Within DFT (PBEsol), Cu2Sb-type manganese aluminum germanide in P4/nmm is found to have a unit cell volume of 86.28 Å³ and a number of atoms in the cell of 6.

Within DFT (PBEsol), Ba2PbSnO6 in P4/mmm is found to have a unit-cell volume (Z = 1) of 148.6 Å³.

La3Tl3Se2STe3 in Cm was studied in DFT-LDA, where its unit cell volume equals 763.4 Å³ and its number of formula units Z equals 2.

Within DFT (r2SCAN), VPd3 in P4/mmm is found to have a unit cell volume of 57.56 Å³ and a number of atoms in the cell of 4.

SrCu2Se4 in I4_1/a was studied in DFT (PBEsol), where its unit cell volume equals 669.7 Å³ and its number of formula units Z equals 4.

Within DFT (r2SCAN), Pb2ZnHgTe4 in P2/m is found to have a cell volume of 241.4 Å³, a number of formula units Z of 1 and a volume per atom of 30.17 Å³.

FeTi2S3Se in Cm was studied in DFT (PBEsol), where its volume of the conventional unit cell (Z = 2) equals 211.8 Å³ and its volume per atom equals 15.13 Å³.

La3TiBi5 in P6_3/mcm was studied in DFT (r2SCAN), where its unit cell volume (Z = 2) equals 541.6 Å³ and its volume per atom equals 30.09 Å³.

Within DFT (PBE), TaTiGeSi3 in C2 is found to have a cell volume V (Z = 2) of 178.4 Å³.

Within r2SCAN+D3(BJ), Hf2SiAsTe2 in P-4m2 is found to have a conventional cell volume (6 atoms) of 136.9 Å³ and a volume per atom of 22.81 Å³.

Within DFT (r2SCAN), Ti3CuAl2N in Fd-3m is found to have a conventional cell volume of 1484 Å³ and a number of atoms in the cell of 112.

Within DFT (r2SCAN), PdPbSb in F-43m is found to have a cell volume V (12 atoms) of 297.5 Å³.

Within DFT (r2SCAN), Y3BiAl2O9 in P21/c is found to have a volume of the unit cell (Z = 4) of 838.2 Å³.

Within optB86b-vdW, TaI2Cl2 in Immm is found to have a cell volume of 599.4 Å³ and a number of formula units Z of 4.

Within DFT-LDA, WNi7 in P-6m2 is found to have a cell volume of 84.96 Å³, a number of atoms in the cell of 8 and a volume per atom of 10.62 Å³.

Tl6Ti2O6Se in C2/m was studied in r2SCAN+rVV10, where its cell volume (30 atoms) equals 675.6 Å³ and its volume per atom equals 22.52 Å³.

Within PET-OMAD-S (machine-learned potential), Zn3Ga2Se6 in R3 is found to have a volume of the unit cell (hexagonal axes) of 771.0 Å³, a number of formula units Z of 3 and a volume per atom of 23.36 Å³.

beta-tin Ge in I41/amd was studied in DFT (PBEsol), where its unit cell volume equals 73.36 Å³ and its number of atoms in the cell equals 4.

BiSb2As in R3m was studied in r2SCAN+D4, where its unit-cell volume (hexagonal axes) equals 355.7 Å³ and its number of formula units Z equals 3.

Within r2SCAN+rVV10, LiNpICl4 in C2/m is found to have a unit-cell volume of 839.7 Å³ and a number of atoms in the cell of 28.

Within DFT (PBEsol), Cd2HgO3 in R-3m is found to have a unit cell volume (hexagonal axes, Z = 3) of 268.8 Å³.

WC-type niobium mononitride in P-6m2 was studied in HSEsol, where its unit-cell volume (Z = 1) equals 20.99 Å³.

Y5P4Sb in R-3m was studied in PET-OMat-S (machine-learned potential), where its cell volume V (hexagonal axes) equals 720.8 Å³ and its number of atoms in the cell equals 30.

Sr2PbTiO6 in I4/m was studied in DFT (PBEsol), where its cell volume V (20 atoms) equals 262.9 Å³.

Li2V6O13 in C2/m was studied in PBE+U, where its unit cell volume equals 491.4 Å³ and its number of formula units Z equals 2.

Within PET-MAD-S 1.6 (machine-learned potential), hcp palladium in P6_3/mmc is found to have a unit cell volume of 30.05 Å³ and a number of atoms in the cell of 2.

Within DFT (r2SCAN), Mg4SnTe4Se in Cm is found to have a unit-cell volume (20 atoms) of 678.3 Å³.

spinel MgRh2O4 in Fd-3m was studied in DFT (r2SCAN), where its unit cell volume (56 atoms) equals 624.4 Å³.

Within DFT (r2SCAN), Ga4P2AsSb in Cm is found to have a unit cell volume of 366.1 Å³, a number of atoms in the cell of 16 and a volume per atom of 22.88 Å³.

Cu2AgC3N3S3 in Cm was studied in PET-OMAD-S (machine-learned potential), where its unit cell volume (24 atoms) equals 434.1 Å³ and its volume per atom equals 18.09 Å³.

Within DFT (r2SCAN), ThRhH6 in R-3m is found to have a volume of the unit cell (hexagonal axes, 24 atoms) of 208.1 Å³.

Within hybrid DFT (HSE06), Li8SnO6 in R-3 is found to have a unit cell volume (hexagonal axes, 45 atoms) of 388.8 Å³.